At the G₀W₀@r2SCAN level, SrCd2O3 [R3m] (start: r²SCAN) shows a G0W0-corrected r2SCAN minimum direct band gap of 2.12 eV and a difference between the direct and fundamental band gaps (G0W0 from r2SCAN) of 0.00 eV.
At the G₀W₀@r2SCAN level, Lu₂NbO₅(OH) [Cc, monoclinic] shows a G0W0-corrected r2SCAN minimum direct band gap of 5.45 eV and a difference between the direct and fundamental band gaps (G0W0 from r2SCAN) of 0.15 eV.
At the G₀W₀@r2SCAN level, LiZrPtGa [F4̄3m, cubic] (start: r²SCAN) shows a G0W0-corrected r2SCAN minimum direct band gap of 2.13 eV and a difference between the direct and fundamental band gaps (G0W0 from r2SCAN) of 0.44 eV.
According to G₀W₀@r2SCAN, hexagonal perovskite RbMgH₃ has a G0W0-corrected r2SCAN minimum direct band gap of 5.58 eV and a difference between the direct and fundamental band gaps (G0W0 from r2SCAN) of 0.33 eV.
At the G₀W₀@r2SCAN level, alumotantite (AlTaO₄) shows a G0W0-corrected r2SCAN minimum direct band gap of 5.64 eV and a difference between the direct and fundamental band gaps (G0W0 from r2SCAN) of 0.14 eV.
At the G₀W₀@r2SCAN level, Cs2KLaP2 [Ibam] (start: r²SCAN) shows a G0W0-corrected r2SCAN minimum direct band gap of 2.39 eV and a difference between the direct and fundamental band gaps (G0W0 from r2SCAN) of 0.02 eV.
At the G₀W₀@r2SCAN level, LiBS2O8 [C2] shows a G0W0-corrected r2SCAN minimum direct band gap of 11.01 eV and a difference between the direct and fundamental band gaps (G0W0 from r2SCAN) of 0.33 eV.